First-principles data

With PBEsol, we obtain for Ge2TiW [P4mm, no. 99] a resistivity times mean free path, ρλ (mean over directions) of 11.67 10⁻¹⁶ Ω m², a resistivity times mean free path, ρλ (in the basal plane) of 9.170 10⁻¹⁶ Ω m², a Poisson's ratio (Hill average) of 0.270, a longitudinal speed of sound in a polycrystal of 5.387 km/s, a transverse speed of sound in a polycrystal of 3.025 km/s and an elastic Debye temperature of 404.1 K.

With PBEsol, we obtain for AlAsCW [P3m1, no. 156] a resistivity times mean free path, ρλ (mean over directions) of 8.296 10⁻¹⁶ Ω m², a resistivity times mean free path, ρλ (in the basal plane) of 12.84 10⁻¹⁶ Ω m², a resistivity times mean free path, ρλ (along c) of 4.859 10⁻¹⁶ Ω m², a Poisson's ratio (Hill average) of 0.366, a longitudinal speed of sound in a polycrystal of 5.111 km/s and a transverse speed of sound in a polycrystal of 2.349 km/s.

Calculations on Al2RhRu [P4/mmm, no. 123] with PBEsol yield a resistivity times mean free path, ρλ (mean over directions) of 10.65 10⁻¹⁶ Ω m², a resistivity times mean free path, ρλ (in the basal plane) of 10.62 10⁻¹⁶ Ω m², a resistivity times mean free path, ρλ (along c) of 10.72 10⁻¹⁶ Ω m², a Poisson's ratio (Hill average) of 0.263, a longitudinal speed of sound in a polycrystal of 6.828 km/s and a transverse speed of sound in a polycrystal of 3.875 km/s.

Calculations on AgCuRu [P3m1, no. 156] with r²SCAN yield a resistivity times mean free path, ρλ (mean over directions) of 7.274 10⁻¹⁶ Ω m², a resistivity times mean free path, ρλ (in the basal plane) of 6.030 10⁻¹⁶ Ω m², a resistivity times mean free path, ρλ (along c) of 12.39 10⁻¹⁶ Ω m², a Poisson's ratio (Hill average) of 0.358, a longitudinal speed of sound in a polycrystal of 4.874 km/s and a transverse speed of sound in a polycrystal of 2.290 km/s.

Calculations on AgAlCuTi [P4mm, no. 99] with PBEsol yield a resistivity times mean free path, ρλ (mean over directions) of 9.874 10⁻¹⁶ Ω m², a resistivity times mean free path, ρλ (in the basal plane) of 9.869 10⁻¹⁶ Ω m², a resistivity times mean free path, ρλ (along c) of 9.884 10⁻¹⁶ Ω m², a Poisson's ratio (Hill average) of 0.323, a longitudinal speed of sound in a polycrystal of 5.362 km/s and a transverse speed of sound in a polycrystal of 2.741 km/s.

Calculations on HfMoN2 [P-6m2, no. 187] with PBEsol yield a resistivity times mean free path, ρλ (mean over directions) of 9.157 10⁻¹⁶ Ω m², a resistivity times mean free path, ρλ (in the basal plane) of 8.377 10⁻¹⁶ Ω m², a resistivity times mean free path, ρλ (along c) of 11.25 10⁻¹⁶ Ω m², a Poisson's ratio (Hill average) of 0.313, a longitudinal speed of sound in a polycrystal of 6.419 km/s and a transverse speed of sound in a polycrystal of 3.351 km/s.

Calculations on W2BSi [P-6m2] with PBEsol yield a resistivity times mean free path, ρλ (mean over directions) of 10.09 10⁻¹⁶ Ω m², a resistivity times mean free path, ρλ (in the basal plane) of 11.30 10⁻¹⁶ Ω m², a resistivity times mean free path, ρλ (along c) of 8.306 10⁻¹⁶ Ω m² and a Poisson's ratio (Hill average) of 0.352.

With PBEsol, we obtain for MoNTa [R3m, no. 160] a resistivity times mean free path, ρλ (mean over directions) of 9.196 10⁻¹⁶ Ω m², a resistivity times mean free path, ρλ (in the basal plane) of 9.222 10⁻¹⁶ Ω m², a resistivity times mean free path, ρλ (along c) of 9.143 10⁻¹⁶ Ω m², a Poisson's ratio (Hill average) of 0.373, a longitudinal speed of sound in a polycrystal of 5.660 km/s and a transverse speed of sound in a polycrystal of 2.547 km/s.

With PBEsol, we obtain for Ag2CuTi [P3m1, no. 156] a resistivity times mean free path, ρλ (mean over directions) of 11.86 10⁻¹⁶ Ω m², a resistivity times mean free path, ρλ (in the basal plane) of 8.951 10⁻¹⁶ Ω m², a resistivity times mean free path, ρλ (along c) of 33.83 10⁻¹⁶ Ω m², a Poisson's ratio (Hill average) of 0.385, a longitudinal speed of sound in a polycrystal of 4.338 km/s and a transverse speed of sound in a polycrystal of 1.878 km/s.